Simulation summary

compound	space group	method	remark	energy of formation [eV/atom]
Ni₆AlAs	P4/mmm	DFT (r2SCAN)	-	-0.29
Ta₂MoTe₂	I4/mmm	r2SCAN+rVV10	-	-0.24
beta-silicon(IV) bromide	-	r2SCAN+rVV10	-	-0.89
BaAg2GeSe2Te2	Fmm2	hybrid DFT (HSE06)	-	-0.74
CoMnSe₄	P2/m	r2SCAN+rVV10	-	-0.48
La₂Au₄Zn₃In	P4̄m2	DFT (r2SCAN)	-	-0.63
Fe₄Al₃Ge	P4/mmm	AM05	doubtful: it includes the strain energy of another functional's geometry	-0.35
PuVO₅	C2/c	DFT (r2SCAN)	-	-2.73